Simulation summary

When SrO2 (space group Cmcm) is calculated with B3LYP, the theoretical VBM–CBM gap is 4.7 eV.
In the lab, GeSe (orthorhombic) shows a band gap of 1.2 eV (approximate value). When GeSe (space group Cmc21) is calculated with HSE06, the theoretical VBM–CBM gap is 1.4 eV.
When RaPuF6 (space group R-3m) is calculated with r2SCAN, the theoretical VBM–CBM gap is 1.5 eV.
We ran r2SCAN on RbAsH2 (space group Pmmn) and found that its theoretical VBM–CBM gap is 2.0 eV.
When ordered GaP0.2As0.6Sb0.2 (space group Imm2) is calculated with HSE06, the theoretical VBM–CBM gap is 1.2 eV.
We ran r2SCAN on Ca4HfAs4 (space group P-3) and found that its theoretical VBM–CBM gap is 0.4 eV.
We ran r2SCAN on Ba2MnPt4Ga3 (space group P-4m2) and found that its theoretical VBM–CBM gap is 0.0 eV.
When CsMgUBr6 (space group P-31c) is calculated with HSE06, the theoretical VBM–CBM gap is 3.0 eV.